First-principles data

## Pr2Co15Al2 [R-3m]
r2SCAN results
μ_net without 4f moments: 23.59 μB per formula unit
μ₀M (excl. 4f moments): 1.09 T
percentage spin polarisation at E_F without 4f moments: -47

## ZnLaSn [I4/mmm], using the MgLaSn cell parameters
HSE06 results
calculated energy gap: 0.00 eV

## SnV₂Br₆ [C2/m]
HSE06 results
calculated band gap of the monolayer: 3.21 eV

## Zr₂Mn₃Ru [P6₃/mmc]
r2SCAN results
formation energy per atom: -0.28 eV atom⁻¹

## La₅IrGe₂N [Cmc2₁]
r2SCAN results
calculated band gap with SOC: 0.00 eV

## LaBiOSe₂ [P4/nmm]
r2SCAN+rVV10 results
energy of exfoliation: 34.5 meV/Å^2
E_exfol/atom: 59 meV per atom
IE (monolayer): 5.33 eV
depth of the monolayer conduction band minimum below the vacuum level: 4.37 eV

## Al₂AsP [P4̄m2], (100) slab, terminated by AlAs over AlP, from the bulk band edges
HSE06 results
conduction band minimum below the vacuum level: 4.08 eV

## FeCoAs [P-62m]
r2SCAN results
per-axis rms displacement of Fe atoms from equilibrium at 0 K: 0.046 Å
per-axis rms displacement of Co atoms from equilibrium at 0 K: 0.040 Å
per-axis rms displacement of As atoms from equilibrium at 0 K: 0.037 Å

## Y₂SnGe [Amm2], superlattice with 1/1 periodicity
AM05 results
remark: doubtful: it includes the strain energy of another functional's geometry
formation energy per atom: -0.85 eV atom⁻¹

## Rb₄Pa₃US₁₂ [Im3̄m]
r2SCAN+rVV10 results
nearest-neighbour bond length d(U–S): 2.60 Å
nearest-neighbour bond length d(Pa–S): 2.61 Å
nearest-neighbour bond length d(Rb–S): 3.69 Å

## Mn2Co21B6 [Fm-3m]
r2SCAN results
largest atomic magnetic moment: 3.46 μB
magnetization: 1.50 T
magnitude of the spin polarization at the Fermi level: 49 %
min(E_non-FM) − E_FM: 22 meV per magnetic atom

## CsRbSn₂O₃ [R3̄m], at 3 GPa
PBEsol results
remark: doubtful
low-frequency dielectric constant: 9.9

## MgTi2VO6 [R3], at 600 K
r2SCAN+U results
phonon thermal conductivity along the a axis: 5.8 W m⁻¹ K⁻¹
κ_L,b: 5.8 W m⁻¹ K⁻¹
phonon thermal conductivity parallel to c: 6.0 W m⁻¹ K⁻¹

## Y₂Ag₂USe₆ [P1̄]
HSE06 results
calculated E_g (direct): 2.22 eV

## Cs₂LaNpSe₄ [P3̄m1]
r2SCAN+rVV10 results
electron effective mass in the ab plane: 0.41 m_0
effective mass of electrons along the crystallographic c axis: 0.65 m_0

## Li₇Cu [Pmmm]
HSE06 results
remark: doubtful: it includes the strain energy of another functional's geometry
energy per atom referenced to the Cmmm structure: 0.04 meV per atom

## BaPb₃ [R3̄m], +0.75% [0001] uniaxial strain
r2SCAN results
density of states N(E) averaged over approximately E_F ± 0.4 eV: 0.478 states/eV per atom
tension-positive uniaxial stress: 0.404 GPa

## Ru(0001) on Si-ended La2SiO5(010) (X1 oxyorthosilicate structure)
r2SCAN+rVV10 results
interfacial separation: 2.02 Å

## Li₂(BF₄)F [I4₁/amd]
r2SCAN results
shear modulus G: 29.8 GPa
modulus of elasticity: 75.3 GPa
Poisson's ratio σ: 0.26
calculated density: 2.51 g/cm3
bulk modulus: 52.6 GPa
universal elastic anisotropy (A_U): 0.09

## Y₂InAl₂ [Cmmm]
r2SCAN results
wavelength of the reflectance dip: 520 nm
reflectivity at the bottom of the spectral dip: 51 %

## defect chalcopyrite ZnAl₂Te₄, holes in the valence band
r2SCAN+SOC results
(PF/τ)_max (300 K): 7.4 ×10¹⁰ W/(m K² s)
(PF/τ)_max (600 K): 23 ×10¹⁰ W/(m K² s)
(PF/τ)_max (900 K): 40 ×10¹⁰ W/(m K² s)

## CuIn₂Bi [R3m]
PBEsol results
formation energy per atom: 0.10 eV atom⁻¹

## ZnSnGe₄As₂ [P4̄m2]
r2SCAN+rVV10 results
atomic volume: 23.9 Å³/atom

## V₄SiC₂As [P6̄m2]
r2SCAN results
V 3d orbital occupancy per atom: 3.9
V 3d-band center vs. E_F (occupied states): -2.94 eV
Si 3p orbital occupancy per atom: 2.9
Si 3p-band center vs. E_F (occupied states): -3.78 eV
C 2p orbital occupancy per atom: 3.3
C 2p-band center vs. E_F (occupied states): -4.66 eV